Simulation summary

At the SG4 level, NbAgSeS2 (Cmc21, orthorhombic) (remark: doubtful: it includes the strain energy of another functional's geometry) shows an energy of mixing from AgNbSe3 and AgNbS3 in the Cmcm structure of -3.068 meV/atom.